We ran PBEsol on Cr2TaWO8 (P2, monoclinic) and found that its volume of the unit cell is 125.8 Å³, its number of atoms in the cell is 12 and its volume per atom is 10.48 Å³. When (C2Cl6)(Cl2)2(NH3)2 (P-3m1, trigonal) is calculated with r2SCAN+D4, the volume of the unit cell (Z = 1) is 441.8 Å³. When Mg2Hg3O5 (I4/mmm, tetragonal) is calculated with PBEsol, the volume of the unit cell is 255.0 Å³ and the number of formula units Z is 2. When ZnNi2O4 (Fd-3m, cubic) is calculated with SevenNet-0 (machine-learned potential), the volume of the unit cell (56 atoms) is 579.1 Å³ and the volume per atom is 10.34 Å³. We ran PBEsol on NaPt2S3 (R-3m, rhombohedral) and found that its volume of the unit cell (hexagonal axes, Z = 6) is 733.1 Å³. When Mo2C (Pbcn, orthorhombic) is calculated with PET-MAD (a learned potential that was trained on r2SCAN), at its own relaxed structure and not DFT's, the volume of the unit cell (Z = 4) is 149.3 Å³. We ran r2SCAN+U+rVV10 on CrNbO4 (Cmmm, orthorhombic) and found that its volume of the unit cell (12 atoms) is 129.4 Å³. We ran r2SCAN on Mn3Ni12Cu (P4/mmm, tetragonal) and found that its volume of the unit cell is 176.6 Å³, its number of atoms in the cell is 16 and its volume per atom is 11.04 Å³.